Calculated properties

compound	symmetry	case	functional	result
BaCaSbBr	No. 166	-	r2SCAN	lattice constant a 5.250 Å; lattice constant c 39.01 Å; density 4.056 g/cm³; mean distance to the nearest neighbour 3.210 Å
RaGd₂PdO₅ (radium gadolinium palladium oxide)	No. 127	-	r2SCAN	sizes of spin moments (with spin-orbit coupling, Gd) 6.82 μB
intermetallic WFeAl	No. 107	-	r2SCAN	resistivity times mean free path along worst axis 24.1 ×10⁻¹⁶ Ω m²
Ba4LaCrTi4O15	Cmmm	-	r²SCAN+U	electron density of states mass 3.7 m_e; effective density of conduction states at 300 K 1.8e+20 per cm³; distance to the next conduction band of its spin 0.00 eV; hole mass 10 m_e; hole density of states mass 16 m_e; effective density of valence states at 300 K 1.6e+21 per cm³
InGaO₃(101̄2) [P6₃/mmc] on top of GaN(110) [F4̄3m]	-	-	r²SCAN+rVV10 with HSE06 band edges	valence offset (film less substrate) -1.39 eV; conduction offset (film less substrate) -1.10 eV
Ca5Sn2Ge2Te3	P4/mmm	-	r2SCAN	resistivity times mean free path 35.9 10⁻¹⁶ Ω m²; resistivity times mean free path, along the best axis 24.5 10⁻¹⁶ Ω m²; resistivity times mean free path, along the worst axis 535.8 10⁻¹⁶ Ω m²; spin polarisation of the current, negative for the minority spin 0.00 %
InAl₂P₂As	No. 156	constrained to the GaAl₂P₂As lattice	HSE06	calculated band gap 1.85 eV
intermetallic WAl₅	No. 182	-	r2SCAN	mean Bader charge (Al) 0.74 e